Computed values

Task: estimate the r2SCAN + spin-orbit coupling result for BaMn2C2 (I4/mmm).
Answer: Mn orbital magnetic moment (spin quantization axis along c) -0.011 μ_B

Task: estimate the r2SCAN + spin-orbit coupling result for Fe2NbGa (P4/mmm).
Answer: iron orbital moment m_orb for S ∥ a 0.044 μ_B

Q: What does r2SCAN + spin-orbit coupling give for NbCo2Pd (P4/mmm)?
A: The Co orbital magnetic moment (spin quantization axis along c) is 0.030 μ_B, the niobium orbital moment m_orb for S ∥ a is -0.008 μ_B and the cobalt orbital moment m_orb for S ∥ a is 0.032 μ_B.

Task: estimate the r2SCAN + spin-orbit coupling result for Hf2Mn (Fd-3m).
Answer: Mn orbital magnetic moment (spin quantization axis along c) -0.045 μ_B and manganese orbital moment m_orb for S ∥ a -0.046 μ_B

Task: estimate the r2SCAN + spin-orbit coupling result for TiNi4Rh (F-43m).
Answer: titanium orbital moment m_orb for S ∥ a -0.006 μ_B, nickel orbital moment m_orb for S ∥ a 0.026 μ_B and rhodium orbital moment m_orb for S ∥ a 0.045 μ_B

Task: estimate the r2SCAN + spin-orbit coupling result for Ti6Fe5Ir (Immm).
Answer: Ir orbital magnetic moment (spin quantization axis along c) 0.023 μ_B

Task: estimate the r2SCAN + spin-orbit coupling result for Sc2CoCu (P4/mmm).
Answer: Co orbital magnetic moment (spin quantization axis along c) 0.050 μ_B and cobalt orbital moment m_orb for S ∥ a 0.048 μ_B

Task: estimate the r2SCAN + spin-orbit coupling result for YCo2Ga2B (P4/mmm).
Answer: Co orbital magnetic moment (spin quantization axis along c) 0.023 μ_B, B orbital magnetic moment (spin quantization axis along c) -0.003 μ_B, cobalt orbital moment m_orb for S ∥ a 0.030 μ_B and boron orbital moment m_orb for S ∥ a 0.001 μ_B